DFT results

| compound | symmetry | case | functional | energy at which optical absorption first reaches 10 per micrometre [eV] | R(589 nm) [%] | index of refraction at 589 nm | extinction coefficient κ (λ = 589 nm) | index of refraction at 193 nm | extinction coefficient κ (λ = 193 nm) | experimental value |
|---|---|---|---|---|---|---|---|---|---|---|
| Ca₂CdSe₄Zn | Fmm2 | - | BEEF-vdW | 2.754 | 20.73 | 2.650 | 0.223 | 1.491 | 1.518 | - |
| boron nitride (BN) | F4̄3m | shear strain of +3.6% between the [110] and [001] directions | revTPSS | 8.880 | 13.69 | 2.175 | 0.000 | 2.454 | 0.000 | unstrained BN (zincblende, F-43m): refractive index = 2.117 (visible range) |
| Ba₂BiO₆Ta | R3̄ | - | revM11 | 9.007 | 8.914 | 1.851 | 0.000 | 2.020 | 0.000 | - |
| Ag₂CdS₂Se₂Si | C2 | (001)-plane biaxial strain: +1.6%, cell clamped out of plane | PBEsol | 2.179 | 27.47 | 3.141 | 0.419 | 2.119 | 1.778 | - |
| AgBr₃Fr₄ | Cmmm | - | SCAN0 | 3.573 | 7.973 | 1.787 | 0.000 | 1.814 | 0.408 | - |
| Fr₂LiNaSe₂ | P4̄m2 | under uniaxial strain of +1.5% in the [100] direction | PBEsol | 3.100 | 20.07 | 2.608 | 0.180 | 1.364 | 1.414 | - |
| Mg5HgS4Se2 | P3m1 | -4.5% biaxial strain in the (11-20) plane | HSE06 | 4.245 | 14.98 | 2.263 | 0.006 | 2.807 | 0.879 | - |
| silicon diselenide (SiSe₂) | Ibam | at a pressure of 6 GPa | PBEsol+D3(BJ) | 2.727 | 28.42 | 3.283 | 0.036 | 2.163 | 2.631 | - |